compound; symmetry; theory; result
trigonal MgZnO2; P3m1, trigonal; GGA-PBE; "unit cell volume 99.18 Å³; number of formula units Z 2"
orthorhombic YAu3; Pmmn, orthorhombic; RPBE; unit cell volume (8 atoms) 167.1 Å³
orthorhombic CrTaO5; Pnma, orthorhombic; r2SCAN+U; unit cell volume (Z = 4) 455.0 Å³
orthorhombic LiMg2AlF8; Cmm2, orthorhombic; r2SCAN meta-GGA; "unit cell volume (24 atoms) 246.7 Å³; volume per atom 10.28 Å³"
tetragonal Co6LiZnGa4; I4/mmm, tetragonal; SevenNet-0 (machine-learned potential); unit cell volume (Z = 2) 284.2 Å³
HfZr2Ru4Ge4; Immm; r2SCAN meta-GGA; "unit cell volume 361.7 Å³; number of formula units Z 2"
RaTiO3; R3m; r2SCAN meta-GGA; "unit cell volume (hexagonal axes) 208.5 Å³; number of formula units Z 3; volume per atom 13.90 Å³"
monoclinic NbMoAs2; Pc, monoclinic; r2SCAN+SOC; "unit cell volume 134.7 Å³; number of atoms in the cell 8"
orthorhombic Lu2TaNbO8; Immm, orthorhombic; r2SCAN meta-GGA; unit cell volume (24 atoms) 308.4 Å³
tetragonal CdZnGe2Sb4; I-4, tetragonal; PET-OMat-S (machine-learned potential); "unit cell volume 499.4 Å³; number of formula units Z 2"
monoclinic CaZn3Sb8O16; P2, monoclinic; r2SCAN+rVV10; "unit cell volume 432.9 Å³; number of atoms in the cell 28; volume per atom 15.46 Å³"
tetragonal Pd4Si; P4/nmm, tetragonal; MACE-MPA-0 (machine-learned potential); "unit cell volume (10 atoms) 155.0 Å³; volume per atom 15.50 Å³"